Crystal, Symmetry, System, Functional, Remark, Result
Cs2AuAs, Cmcm, +1.5% biaxial strain in the (001) plane, r2SCAN meta-GGA, -, strain energy 1.797 meV/atom; average in-plane stress (σxx + σyy)/2 (tensile > 0) 0.502 GPa
titanium, R-3m, "+1.6% uniaxial strain along [1-100], other dimensions held", PET-OMAD-S (machine-learned potential), -, strain energy 2.010 meV/atom; stress along the uniaxial loading direction (positive for tension) 2.362 GPa
Ti4Mo3, C2/m, "+3% biaxial strain in the (100) plane, other dimensions held", SevenNet-l3i5 (machine-learned potential), -, strain energy 28.12 meV/atom; average in-plane stress (σxx + σyy)/2 (tensile > 0) 8.772 GPa
Pd8Sn3, C2/m, +3% uniaxial strain along [100], HSE06 hybrid DFT, -, strain energy 1.368 meV/atom; stress along the uniaxial loading direction (positive for tension) 1.129 GPa
LuF3, Pm-3m, -1.2% uniaxial strain along [001], MACE-MPA-0 (machine-learned potential), -, strain energy 1.816 meV/atom; stress along the uniaxial loading direction (positive for tension) -2.571 GPa
HfPtSi, F-43m, -2% uniaxial strain along [001], DFT (PBEsol), -, strain energy 3.663 meV/atom; stress along the uniaxial loading direction (positive for tension) -3.033 GPa
Ba3Sc2Cu2O5S2, I4/mmm, -0.75% uniaxial strain along [001], r2SCAN+D3(BJ)-ATM, -, strain energy 0.213 meV/atom; stress along the uniaxial loading direction (positive for tension) -0.562 GPa
tellurium dioxide, Fdd2, +4.5% shear strain between [100] and [010], PET-OMat-S+D3(BJ) (machine-learned potential), doubtful: it relaxed to a cell whose proportions differ from the given one's by over 8%, strain energy 10.38 meV/atom; τ_shear 4.775 GPa